Simulation summary

PET-OMAD-S (machine-learned potential) predicts that Hg3Zn2Te5 (Imm2) has a volume of the unit cell of 635.9 Å³ and a number of formula units Z of 2. DFT (r2SCAN) gives RaTiSi2O7 (P-1) a volume of the unit cell (Z = 2) of 303.6 Å³ and a volume per atom of 13.80 Å³. PET-OMAD-S (machine-learned potential) predicts that Hf4AlP (P4/mcc) has a volume of the unit cell of 221.7 Å³, a number of formula units Z of 2 and a volume per atom of 18.48 Å³. PET-MAD-S 1.6 (machine-learned potential) gives V4LiCuC2 (P-6m2) a volume of the unit cell (8 atoms) of 95.52 Å³.